First-principles data

Within r2SCAN, harmonic, YbLiSb [Pnma, #62] is found to have a S$_{vib}$(298 K, r2SCAN) of 112.5 J/(mol K), a lowest r2SCAN phonon frequency at zone-boundary points q = G/2 (negative if imaginary) of 37 cm⁻¹, a max. phonon frequency at q = 0 (r2SCAN, without NAC) of 369 cm⁻¹, an avg. phonon freq. (DFT, r2SCAN) of 167 cm⁻¹, a phonon zero-point energy computed with the r2SCAN functional of 31.1 meV atom⁻¹ and a largest imaginary phonon frequency (r2SCAN, given as negative, 0 if none) of 0 cm⁻¹.
RbAgSe4 [P212121] was studied in r2SCAN+rVV10, harmonic, where its S$_{vib}$(298 K, r2SCAN) equals 272.4 J/(mol K), its lowest r2SCAN phonon frequency at zone-boundary points q = G/2 (negative if imaginary) equals 16 cm⁻¹, its max. phonon frequency at q = 0 (r2SCAN, without NAC) equals 250 cm⁻¹, its avg. phonon freq. (DFT, r2SCAN) equals 113 cm⁻¹, its phonon zero-point energy computed with the r2SCAN functional equals 21.0 meV atom⁻¹ and its r2SCAN ratio of the top to the bottom of the first phonon gap (1 if gapless) equals 1.15.
SnZn$_{3}$K$_{2}$As$_{4}$ [Cm, #8] was studied in r2SCAN+rVV10, harmonic, where its S$_{vib}$(298 K, r2SCAN) equals 389 J/(mol K), its lowest r2SCAN phonon frequency at zone-boundary points q = G/2 (negative if imaginary) equals 33 cm⁻¹, its max. phonon frequency at q = 0 (r2SCAN, without NAC) equals 246 cm⁻¹, its avg. phonon freq. (DFT, r2SCAN) equals 137 cm⁻¹, its phonon zero-point energy computed with the r2SCAN functional equals 25.5 meV atom⁻¹ and its r2SCAN ratio of the top to the bottom of the first phonon gap (1 if gapless) equals 1.04.
CdLiSb [F$\bar{4}$3m, #216] was studied in r2SCAN+rVV10, harmonic, where its S$_{vib}$(298 K, r2SCAN) equals 114.9 J/(mol K), its lowest r2SCAN phonon frequency at zone-boundary points q = G/2 (negative if imaginary) equals 34 cm⁻¹, its max. phonon frequency at q = 0 (r2SCAN, without NAC) equals 245 cm⁻¹, its avg. phonon freq. (DFT, r2SCAN) equals 149 cm⁻¹, its phonon zero-point energy computed with the r2SCAN functional equals 27.7 meV atom⁻¹ and its r2SCAN ratio of the top to the bottom of the first phonon gap (1 if gapless) equals 1.08.